Simulation summary

Compound, Space group, Functional, Result
GaAlCa₂N₂, #99, r2SCAN meta-GGA, cell volume V 95.49 Å³; number of formula units Z 1
Al₇MgSb₈, #216, r2SCAN meta-GGA, unit cell volume (Z = 4) 1917 Å³
Cs2SBr4, I4/mmm, r²SCAN+rVV10, conventional cell volume (14 atoms) 568.7 Å³; volume per atom 40.62 Å³
CdZnGe2Bi4, I-4, r2SCAN meta-GGA, volume of the unit cell (16 atoms) 531.4 Å³; volume per atom 33.21 Å³
Sc2In3NpSe6, C2/m, r²SCAN+rVV10, unit cell volume (24 atoms) 636.0 Å³; volume per atom 26.50 Å³
Os₂Sr₃LiO₉, #164, r2SCAN meta-GGA, unit cell volume 182.7 Å³; number of formula units Z 1; volume per atom 12.18 Å³
InBi₃Se₃Te₃, #160, GFN1-xTB (tight binding), conventional cell volume (hexagonal axes) 834.6 Å³; number of formula units Z 3
Ga₃Be₂Cu₃Te₈, #81, r²SCAN+rVV10, cell volume V 412.0 Å³; number of formula units Z 1